Within DFT (r2SCAN), cubic VCo8Al7 [Pm-3m] is found to have a volume of the unit cell of 184.2 Å³ and a number of formula units Z of 1.

Within DFT-PBEsol, orthorhombic Er4Co4B3C [Fmmm] is found to have a volume of the unit cell of 736.5 Å³, a number of formula units Z of 4 and a volume per atom of 15.34 Å³.

Within DFT-PBE, Ge (germanium) is found to have a volume of the unit cell (8 atoms) of 191.1 Å³.

Within DFT (r2SCAN), ScPt2In2 [Pmmn] is found to have a volume of the unit cell of 201.6 Å³ and a number of formula units Z of 2.